crystal  symmetry  theory  remark  energy of formation [eV per atom]  observed
Hf2NiO5  P-1, #2  r²SCAN+U  -  -3.09  -
CoK2Br2Cl4  C2/m, #12  r²SCAN+U+rVV10  -  -1.23  -
In2Cu3Ni  P-3m1, #164  LDA  -  0.02  -
GaIn2La6Ge  F222, #22  SevenNet-0 (machine-learned potential)  -  -0.54  -
BeAl2SiP4  Pc  HSE06  -  -0.57  -
RuNaKF6  P-31c, #163  r²SCAN  -  -2.54  -
CeKTeBr2  Cmcm, #63  r²SCAN+rVV10  -  -1.91  -
BaLaNbVO6  C2/m  r²SCAN  -  -3.20  -
K4VS4  P42/nmc  r²SCAN+rVV10  -  -1.36  -
Ga4IrRh  I41/amd, #141  r²SCAN  -  -0.46  -
Hf4GaC2As  P-6m2  r²SCAN  -  -0.96  -
Pd4Y2P3  I-4m2, #119  r²SCAN  -  -1.12  -
paraelectric cesium dihydrogen phosphate  -  PBE0  -  -1.91  formation enthalpy -2.027 eV/atom (298 K)
Ag2GeTe3  Imm2, #44  r²SCAN+rVV10  -  -0.04  -
Y3Gd2CaNaO5Br2Cl4  Cm, #8  HSE06  -  -2.85  -
Pb2ZnSeTe2  I4/mmm  PET-OMat-S (machine-learned potential)  -  -0.32  -
IrMgAs  P-62m, #189  r²SCAN  -  -0.48  -
Ti5IrPt4  P4/mmm  r²SCAN  -  -0.97  -
Rb3Na2AuP2  P63/mmc  r²SCAN+rVV10  -  -0.45  -
GaNi2Gd  Pnma, #62  r²SCAN  -  -0.48  -
SrTe2F10  C2/c, #15  r²SCAN+rVV10  -  -2.77  -
ZnCs2Ge3S8  P21/c, #14  vdW-DF-cx  it relaxed far from the starting structure  -0.77  -
InAu3Ag  C2/c, #15  r²SCAN  -  -0.13  -
InTiSc2N  P4/mmm, #123  r²SCAN  -  -1.16  -
In4TeN3  Pm-3m, #221  TPSS  doubtful: it includes the strain energy of another functional's geometry  0.86  -
WTiO4  Cmmm, #65  r²SCAN+U  -  -2.63  -
TiS (titanium monosulfide)  Pnma, #62  r²SCAN  -  -1.59  TiS (P63/mmc): formation enthalpy -65 kcal/mol (298 K)
CuAl8Si7O28  P1  r²SCAN  -  -2.90  -
Tl5Te2Br  I4/mcm  r²SCAN+rVV10  -  -0.50  formation enthalpy -344.5 kJ/mol (298 K, EMF)
Pd2Zn  I4/mmm  LDA  -  -0.46  -
In2Sc3Se6  C2/m, #12  r²SCAN+rVV10  -  -1.46  -
Sr2AsI  R-3m  r²SCAN  -  -1.77  -